{"compound": "Au2ThBaSb2", "space_group": "P-6m2", "method": "PBEsol", "net moment [μB/formula unit]": 0.00}
{"compound": "SrNiC2", "space_group": "Amm2", "method": "r2SCAN", "net moment [μB/formula unit]": 0.00}